First-principles data

hexagonal Bi2FeHo6 (No. 189) was studied in r2SCAN+rVV10, where its optical absorption per unit volume of a small spherical particle in water between 400 and 700 nm equals 15 μm²/μm³ and its optical absorption per unit volume of a small spherical particle in water between 700 and 1350 nm equals 6.8 μm²/μm³.
tetragonal Ir2La4Ge (No. 122) was studied in DFT-r2SCAN, where its optical absorption per unit volume of a small spherical particle in water between 400 and 700 nm equals 14 μm²/μm³ and its optical absorption per unit volume of a small spherical particle in water between 700 and 1350 nm equals 4.4 μm²/μm³.
Within DFT-r2SCAN, TaNi2P (Pnma) is found to have an optical absorption per unit volume of a small spherical particle in water between 400 and 700 nm of 11 μm²/μm³ and an optical absorption per unit volume of a small spherical particle in water between 700 and 1350 nm of 4.1 μm²/μm³.
tetragonal ZnNi2Sc3 (No. 123) was studied in DFT-r2SCAN, where its optical absorption per unit volume of a small spherical particle in water between 400 and 700 nm equals 20 μm²/μm³ and its optical absorption per unit volume of a small spherical particle in water between 700 and 1350 nm equals 9.5 μm²/μm³.